Q: What does r²SCAN give for CaRhSn [P4/nmm, tetragonal]?
A: The unscreened plasma energy of free electrons is 3.58 eV, the least unscreened plasma energy over polarisations is 3.29 eV, the lowest plasmon is 12.23 eV, the plasmonic quality −ε1/ε2 at 633 nm is 0.04, the sunlight absorbed by an opaque piece is 49 % and the daylight through a 10 nm film is 32 %.

Q: What does r²SCAN give for La4Rh7P6 [Im-3m]?
A: The unscreened plasma energy of free electrons is 2.08 eV, the lowest plasmon is 16.19 eV, the plasmonic quality −ε1/ε2 at 633 nm is 0.11, the sunlight absorbed by an opaque piece is 49 %, the daylight through a 10 nm film is 34 % and the mean interband ε2 from 800 to 2500 nm is 35.

Task: estimate the r²SCAN result for EuAuIn₂ [Cmcm, orthorhombic].
Answer: unscreened plasma energy of free electrons 3.60 eV, least unscreened plasma energy over polarisations 3.21 eV, lowest plasmon 11.65 eV, sunlight absorbed by an opaque piece 41 %, daylight through a 10 nm film 20 % and width of hyperbolic range 0.00 eV

Task: estimate the r²SCAN result for Sr₅PdAu₂ [I4/mcm, tetragonal].
Answer: unscreened plasma energy of free electrons 2.29 eV, least unscreened plasma energy over polarisations 2.15 eV, plasmonic quality −ε1/ε2 at 633 nm 0.96, sunlight absorbed by an opaque piece 38 % and daylight through a 10 nm film 49 %

Q: What does r²SCAN give for Nb₄B₃C₂ [Cmcm, orthorhombic]?
A: The unscreened plasma energy of free electrons is 3.69 eV, the least unscreened plasma energy over polarisations is 2.09 eV, the sunlight absorbed by an opaque piece is 41 %, the daylight through a 10 nm film is 14 % and the mean interband ε2 from 800 to 2500 nm is 35.

Task: estimate the r2SCAN+rVV10 result for AcThTe₆ [Amm2, orthorhombic].
Answer: unscreened plasma energy of free electrons 5.52 eV, least unscreened plasma energy over polarisations 0.23 eV, lowest plasmon 15.60 eV, sunlight absorbed by an opaque piece 46 % and width of hyperbolic range 1.65 eV

Q: What does r²SCAN give for Ag₃ZnAl₂ [Imma, orthorhombic]?
A: The unscreened plasma energy of free electrons is 7.03 eV, the least unscreened plasma energy over polarisations is 6.45 eV, the lowest plasmon is 11.17 eV, the plasmonic quality −ε1/ε2 at 633 nm is 1.1, the sunlight absorbed by an opaque piece is 22 % and the daylight through a 10 nm film is 22 %.

Task: estimate the r²SCAN result for HfTa₅B₄ [P4/m, tetragonal].
Answer: unscreened plasma energy of free electrons 4.92 eV, least unscreened plasma energy over polarisations 4.46 eV, lowest plasmon 22.68 eV, sunlight absorbed by an opaque piece 45 %, daylight through a 10 nm film 20 % and width of hyperbolic range 0.00 eV

Task: estimate the r²SCAN result for Ag₂AuZnGa [P2₁/m, monoclinic].
Answer: unscreened plasma energy of free electrons 6.80 eV, least unscreened plasma energy over polarisations 5.96 eV, lowest plasmon 10.69 eV, plasmonic quality −ε1/ε2 at 633 nm 0.67, sunlight absorbed by an opaque piece 24 % and daylight through a 10 nm film 20 %

Q: What does r²SCAN give for Sc3Ir2Pd [P4/mmm]?
A: The unscreened plasma energy of free electrons is 4.76 eV, the least unscreened plasma energy over polarisations is 3.33 eV, the lowest plasmon is 11.65 eV, the plasmonic quality −ε1/ε2 at 633 nm is 0.56, the sunlight absorbed by an opaque piece is 39 % and the daylight through a 10 nm film is 40 %.

Q: What does r²SCAN give for Sr₂AuGe₃ [Fmmm, orthorhombic]?
A: The unscreened plasma energy of free electrons is 1.94 eV, the least unscreened plasma energy over polarisations is 1.42 eV, the lowest plasmon is 12.84 eV, the sunlight absorbed by an opaque piece is 56 %, the daylight through a 10 nm film is 25 % and the width of hyperbolic range is 0.00 eV.

Q: What does r²SCAN give for La₅IrAu₂ [Pbam, orthorhombic]?
A: The unscreened plasma energy of free electrons is 2.27 eV, the least unscreened plasma energy over polarisations is 2.00 eV, the lowest plasmon is 11.37 eV, the plasmonic quality −ε1/ε2 at 633 nm is 0.54, the sunlight absorbed by an opaque piece is 38 % and the daylight through a 10 nm film is 35 %.

Q: What does r²SCAN give for CoNiRh₄Ga₂ [P4/mmm, tetragonal]?
A: The unscreened plasma energy of free electrons is 4.14 eV, the lowest plasmon is 17.12 eV, the sunlight absorbed by an opaque piece is 42 %, the daylight through a 10 nm film is 15 %, the width of hyperbolic range is 0.00 eV and the mean interband ε2 from 800 to 2500 nm is 27.

Task: estimate the r2SCAN+rVV10 result for Ba4SbAs2 [I-42d].
Answer: unscreened plasma energy of free electrons 1.44 eV, lowest plasmon 10.18 eV, sunlight absorbed by an opaque piece 71 %, daylight through a 10 nm film 47 %, width of hyperbolic range 0.00 eV and mean interband ε2 from 800 to 2500 nm 6.1

Task: estimate the r²SCAN result for Mg₄Ag₃ [R3̄, rhombohedral].
Answer: unscreened plasma energy of free electrons 7.55 eV, lowest plasmon 8.76 eV, plasmonic quality −ε1/ε2 at 633 nm 0.72, sunlight absorbed by an opaque piece 20 %, daylight through a 10 nm film 19 % and width of hyperbolic range 0.00 eV

Q: What does r²SCAN give for Y₂RhSn [P2₁/m, monoclinic]?
A: The unscreened plasma energy of free electrons is 2.61 eV, the least unscreened plasma energy over polarisations is 1.83 eV, the lowest plasmon is 13.87 eV, the plasmonic quality −ε1/ε2 at 633 nm is 0.21, the sunlight absorbed by an opaque piece is 45 % and the daylight through a 10 nm film is 32 %.

Q: What does r2SCAN+rVV10 give for CaIn₃Bi₂ [C2/c, monoclinic]?
A: The unscreened plasma energy of free electrons is 3.97 eV, the least unscreened plasma energy over polarisations is 3.51 eV, the lowest plasmon is 11.73 eV, the plasmonic quality −ε1/ε2 at 633 nm is 0.76, the sunlight absorbed by an opaque piece is 26 % and the daylight through a 10 nm film is 16 %.

Task: estimate the r²SCAN result for ordered In₁.₇₅Ga₀.₂₅Sn [C2/m, monoclinic].
Answer: unscreened plasma energy of free electrons 6.22 eV, least unscreened plasma energy over polarisations 5.57 eV, lowest plasmon 11.93 eV, plasmonic quality −ε1/ε2 at 633 nm 1.4, sunlight absorbed by an opaque piece 16 % and daylight through a 10 nm film 15 %

Q: What does r²SCAN give for Hf₆Ga₂Al [P6̄2m, hexagonal]?
A: The unscreened plasma energy of free electrons is 3.36 eV, the least unscreened plasma energy over polarisations is 2.00 eV, the lowest plasmon is 16.01 eV, the sunlight absorbed by an opaque piece is 45 %, the daylight through a 10 nm film is 21 % and the width of hyperbolic range is 0.00 eV.

Q: What does r2SCAN+rVV10 give for Y₈Te₃Se₃S [R3̄m, rhombohedral]?
A: The unscreened plasma energy of free electrons is 2.23 eV, the least unscreened plasma energy over polarisations is 1.66 eV, the lowest plasmon is 15.73 eV, the plasmonic quality −ε1/ε2 at 633 nm is 0.28, the sunlight absorbed by an opaque piece is 46 % and the daylight through a 10 nm film is 43 %.

Q: What does r²SCAN give for MgCrSe₂ [P4/mmm, tetragonal]?
A: The unscreened plasma energy of free electrons is 3.43 eV, the lowest plasmon is 1.60 eV, the width of clear window above plasmon is 0.65 eV, the sunlight absorbed by an opaque piece is 64 %, the daylight through a 10 nm film is 87 % and the width of hyperbolic range is 0.00 eV.

Task: estimate the r²SCAN result for AgAuZn14 [Amm2].
Answer: unscreened plasma energy of free electrons 7.21 eV, least unscreened plasma energy over polarisations 7.08 eV, lowest plasmon 11.38 eV, plasmonic quality −ε1/ε2 at 633 nm 0.93, sunlight absorbed by an opaque piece 19 % and daylight through a 10 nm film 9 %

Task: estimate the r²SCAN result for Ta₂CoRh [P4/mmm, tetragonal].
Answer: unscreened plasma energy of free electrons 5.14 eV, least unscreened plasma energy over polarisations 3.67 eV, lowest plasmon 9.94 eV, plasmonic quality −ε1/ε2 at 633 nm 0.07, sunlight absorbed by an opaque piece 39 % and daylight through a 10 nm film 20 %

Q: What does r²SCAN give for Ba₂Pd₆P₃ [P6̄2m, hexagonal]?
A: The unscreened plasma energy of free electrons is 2.39 eV, the least unscreened plasma energy over polarisations is 2.24 eV, the lowest plasmon is 12.63 eV, the sunlight absorbed by an opaque piece is 50 %, the daylight through a 10 nm film is 32 % and the width of hyperbolic range is 0.00 eV.